Computed values

Crystal; Space group; Functional; Unit cell volume [Å³]; Number of formula units Z
Nb5O2; I4/mmm, #139; rVV10; 203.2; 2